First-principles data

Tl2SrUS4 (space group No. 10) by r²SCAN+rVV10 → enthalpy of formation -1.5 eV per atom
Sr3Pd8Pt (space group R-3m) by DFT (r2SCAN) → enthalpy of formation -0.6 eV per atom